Within r²SCANh, LiSr2Al(CN2)4 (space group I-42m, tetragonal) is found to have a magnetization M of 0.00 μB/atom.
Within DFT (LDA), ordered Fe2In0.5Ga0.5 (space group P-3m1, trigonal) (SL with (m, n) = (1, 1)) is found to have a magnetization M of 1.42 μB/atom.
Na3CrH6 (space group C2/m) was studied in TM, where its magnetization M equals 0.30 μB/atom.
Within DFT-r2SCAN, Co19Si8B4 (space group C2) is found to have a magnetization M of 0.52 μB/atom.
Within r²SCAN+rVV10, ZrI3 (space group Pmmn) is found to have a magnetization M of 0.00 μB/atom.
Within r²SCAN+U, Cu3NiO4 (copper nickel oxide) (space group C2/m, monoclinic) is found to have a magnetization M of 0.00 μB/atom.
Within DFT-r2SCAN, MnTi5N6 (manganese titanium nitride) (space group C2/m, monoclinic) is found to have a magnetization M of 0.00 μB/atom.
Within r²SCAN+U, FeZrSbO6 (space group P312, trigonal) is found to have a magnetization M of 0.00 μB/atom.
Fe6Sn intermetallic (space group C2/m, monoclinic) was studied in DFT-PBEsol, where its magnetization M equals 1.88 μB/atom.
NiSc2O5 (nickel scandium oxide) (space group C2/c, monoclinic) was studied in r²SCAN+U, where its magnetization M equals 0.00 μB/atom.
Within DFT-r2SCAN, Zr24Au10C12AsP (space group P21/m) (remark: the magnetic order is undecided) is found to have a magnetization M of 0.01 μB/atom.
Within DFT-r2SCAN, BaCeSn2S6 (barium cerium tin sulfide) (space group Pmc21, orthorhombic) is found to have a magnetization M of 0.09 μB/atom.
Lu8CoIn3 intermetallic (space group P63mc, hexagonal) was studied in DFT-r2SCAN, where its magnetization M equals 0.00 μB/atom.
Within HSEsol, Cs16Cu16PoSe15 (space group Fmm2, orthorhombic) is found to have a magnetization M of 0.00 μB/atom.
K2Cu2US4 (potassium copper uranium sulfide) (space group C2/m, monoclinic) was studied in DFT-r2SCAN, where its magnetization M equals 0.00 μB/atom.
NiPtCu intermetallic (space group P4/nmm, tetragonal) was studied in DFT-r2SCAN, where its magnetization M equals 0.32 μB/atom.
Within r²SCAN-L, orthorhombic chromium monoboride is found to have a magnetization M of 0.00 μB/atom.
Within DFT-r2SCAN, SrNb2O5 (strontium niobium oxide) (space group R3m, rhombohedral) (remark: the magnetic order is undecided) is found to have a magnetization M of 0.03 μB/atom.
BiGaO3 (bismuth gallium oxide) (space group Pca21, orthorhombic) was studied in r²SCAN+U+rVV10, where its magnetization M equals 0.00 μB/atom.
Within r²SCAN+U+rVV10, Cs2KMn2Cl7 (cesium potassium manganese chloride) (space group I4/mmm, tetragonal) is found to have a magnetization M of 0.00 μB/atom.
Within r²SCANh, PdTi3Sn12O32 (palladium titanium tin oxide) (space group Fmmm, orthorhombic) is found to have a magnetization M of 0.00 μB/atom.
Within revTPSS, Sc4Ir7As6 (scandium iridium arsenide) (space group Im-3m, cubic) is found to have a magnetization M of 0.00 μB/atom.
Sr3Mn4O12 (strontium manganese oxide) (space group P-3m1, trigonal) was studied in r²SCAN+U, where its magnetization M equals 0.11 μB/atom.
Y4Co3 intermetallic (space group R-3m, rhombohedral) was studied in DFT-r2SCAN, where its magnetization M equals 0.00 μB/atom. In the lab, Y4Co3 (phase not stated) shows a saturation moment per atom of 0.013 μB (4.2 K, crystalline compound).